First-principles data

## Na3VO4 (space group P63mc)
r2SCAN results
cell volume: 235.7 Å³
number of atoms in the cell: 16

## ZnMg3O4 (space group Pm, monoclinic)
mBEEF results
cell volume: 94.92 Å³
number of formula units Z: 1

## TiHfC (space group R3m, rhombohedral)
PBEsol results
cell volume (hexagonal axes, Z = 3): 129.3 Å³

## BeNiTi (space group Cmcm, orthorhombic)
r2SCAN results
cell volume (24 atoms): 275.0 Å³
volume per atom: 11.46 Å³

## ordered Cs0.5Na0.5InSi (space group P4mm, tetragonal)
PET-MAD-S 1.6 (machine-learned potential) results
cell volume (6 atoms): 184.3 Å³
volume per atom: 30.72 Å³

## Al2HgZnSr (space group Cmcm, orthorhombic)
AM05 results
cell volume (Z = 4): 429.5 Å³

## MgZn4S4Te (space group R3m)
MACE-MPA-0 (machine-learned potential) results
cell volume (hexagonal axes): 675.9 Å³
number of formula units Z: 3
volume per atom: 22.53 Å³

## Mg4STe3 (space group Cm, monoclinic)
rMS-RPBEl results
cell volume: 507.4 Å³
number of formula units Z: 2
volume per atom: 31.71 Å³

## Y4SeS2 (space group R-3m, rhombohedral)
r²SCAN+rVV10 results
cell volume (hexagonal axes, 21 atoms): 503.1 Å³

## Al4CuPt3 (space group Pmmm, orthorhombic)
AM05 results
cell volume: 111.4 Å³
number of formula units Z: 1

## γ-copper(I) bromide
r2SCAN results
cell volume (Z = 4): 183.1 Å³

## Sn4Th5 (space group P63/mcm, hexagonal)
PBE results
cell volume (Z = 2): 537.5 Å³

## YbNaS2 (space group R-3m, rhombohedral)
vdW-DF-cx results
cell volume (hexagonal axes, Z = 3): 261.5 Å³
volume per atom: 21.79 Å³

## Ti2Rh2Co3Ni (space group Fmmm)
HSE06 results
cell volume: 385.4 Å³
number of atoms in the cell: 32
volume per atom: 12.04 Å³

## Sn4CGe3 (space group P-4m2, tetragonal)
rev-vdW-DF2 results
cell volume: 212.3 Å³
number of atoms in the cell: 8

## Ge5C3 (space group P-43m, cubic)
LDA results
cell volume: 109.7 Å³
number of formula units Z: 1

## HgNa3 (space group Fm-3m, cubic)
PET-OMat-S (machine-learned potential) results
cell volume (16 atoms): 472.8 Å³

## AgY4Na3Se6S2 (space group P3m1, trigonal)
r2SCAN results
cell volume: 401.1 Å³
number of atoms in the cell: 16

## Pb4MgSe4S (space group Immm, orthorhombic)
r2SCAN results
cell volume: 546.6 Å³
number of atoms in the cell: 20
volume per atom: 27.33 Å³

## face-centered cubic potassium
r²SCAN+D4 results
cell volume (4 atoms): 301.9 Å³

## Ta4Ni2Pt3 (space group Cmmm)
r2SCAN results
cell volume: 270.4 Å³
number of formula units Z: 2

## ordered Mg0.5Zn0.5BeO2 (space group Pc, monoclinic)
r2SCAN results
cell volume (16 atoms): 144.5 Å³
volume per atom: 9.030 Å³

## Zn2CaN2 (space group P-3m1, trigonal)
r²SCAN+rVV10 results
cell volume: 60.65 Å³
number of formula units Z: 1

## Pd2Cr2WMo3N2 (space group Fmmm, orthorhombic)
r2SCAN results
remark: doubtful
cell volume: 529.3 Å³
number of formula units Z: 4

## MoCo2Al3 (space group P4/mmm)
r2SCAN results
cell volume (Z = 1): 75.07 Å³

## CsMnSe2 (space group I-4m2)
HSE06 results
cell volume: 251.2 Å³
number of atoms in the cell: 8

## BeI2 (space group I41/acd)
MS2 results
cell volume: 3474 Å³
number of atoms in the cell: 96

## SrAgP (space group P63/mmc)
r2SCAN results
cell volume (Z = 2): 139.9 Å³

## chromium(III) oxychloride (space group Pmmn, orthorhombic)
optB88-vdW results
cell volume: 95.16 Å³
number of formula units Z: 2
volume per atom: 15.86 Å³

## ordered Mg0.8Zn0.2S0.2Se0.8 (space group P1, triclinic)
PBEsol results
cell volume (10 atoms): 246.2 Å³

## Ta2AgO6 (space group C2/m, monoclinic)
r2SCAN results
cell volume: 233.6 Å³
number of atoms in the cell: 18
volume per atom: 12.98 Å³

## Cr3Si-type HgTi3
PBEsol results
cell volume (8 atoms): 134.7 Å³